First-principles data

We ran PBEsol on Hg3SeTe2 (space group I-4m2) and found that its volume of the unit cell (12 atoms) is 390.6 Å³.
When AgNaF4 (space group I4/mcm) is calculated with r²SCAN, the volume of the unit cell (24 atoms) is 314.4 Å³.
We ran r²SCAN on Mn2Fe3Ni3 (space group R-3m) (remark: doubtful) and found that its volume of the unit cell (hexagonal axes) is 288.7 Å³, its number of formula units Z is 3 and its volume per atom is 12.03 Å³.
When Ti4AuN2S (space group P-6m2) is calculated with r²SCAN, the volume of the unit cell is 101.8 Å³ and the number of atoms in the cell is 8.
We ran RPBE on GeTe (space group F-43m) and found that its volume of the unit cell (8 atoms) is 322.5 Å³.
We ran r2SCAN+D4 on BiLuTe2S (space group R3m) and found that its volume of the unit cell (hexagonal axes) is 450.3 Å³ and its number of formula units Z is 3.
We ran MACE-MPA-0+D3(BJ) (machine-learned potential) on CaS2O5 (space group C2/c) and found that its volume of the unit cell (Z = 4) is 503.7 Å³.
When YbB6 (space group Pm-3m) is calculated with r²SCAN, the volume of the unit cell is 69.44 Å³ and the number of formula units Z is 1.